Computed values

Formula & Space group & Method & Result \\
\hline
HfZr$_{2}$TiO$_{8}$ & Amm2, orthorhombic & SevenNet-l3i5 (machine-learned potential) & unit cell volume (24 atoms) 270.5 Å³ \\
LiCd$_{2}$Al$_{5}$Te$_{10}$ & I-4, tetragonal & r²SCAN+rVV10 & volume of the conventional unit cell (72 atoms) 2288 Å³ \\
NbSb & P4/n & r²SCAN & unit-cell volume 775.1 Å³; number of atoms in the cell 36 \\
CuAg$_{2}$Zn$_{3}$ & C2/m, monoclinic & r²SCAN & unit cell volume 353.0 Å³; number of atoms in the cell 24 \\
Ba$_{2}$ZrTiSe$_{6}$ & Pmm2, orthorhombic & PET-OMat-S (machine-learned potential) & volume of the unit cell 281.3 Å³; number of formula units Z 1 \\
Mo (molybdenum) & Im-3m, cubic & PBE & cell volume V (2 atoms) 31.64 Å³; volume per atom 15.82 Å³ \\
PdGa$_{2}$ & Fm-3m, cubic & r²SCAN & volume of the conventional unit cell (Z = 4) 207.5 Å³ \\
Sc$_{2}$HfN$_{3}$ & Immm, orthorhombic & PBEsol & volume of the unit cell 134.2 Å³; number of atoms in the cell 12 \\
LuInSi$_{2}$O$_{7}$ & C2, monoclinic & MACE-MPA-0 (machine-learned potential) & cell volume 276.8 Å³; number of formula units Z 2 \\
ScAl3O6 & R3 & PBEsol & unit cell volume (hexagonal axes) 277.3 Å³; number of atoms in the cell 30 \\
AlCoPtNi & Pmm2, orthorhombic & PBEsol & conventional cell volume (Z = 1) 49.17 Å³; volume per atom 12.29 Å³ \\
ordered Ta$_{1.5}$Nb$_{1.5}$C$_{2}$ & P3m1, trigonal & PBE & cell volume (20 atoms) 258.8 Å³ \\